Computed values

r²SCAN run on W7Si3 in I422 finished: unit cell volume = 881.4 Å³, number of atoms in the cell = 60
HSE run on As1 Ga3 In3 N1 P4 in P1, no. 1 finished: conventional cell volume = 256.8 Å³, number of atoms in the cell = 12
GGA-PBE run on hafnium niobium oxide (HfNbO4) in R-3m, no. 166 finished: unit cell volume (hexagonal axes, Z = 3) = 193.5 Å³
r²SCAN run on Cu2Zn2SSe3 in Cmmm finished: volume of the unit cell = 274.1 Å³, number of atoms in the cell = 16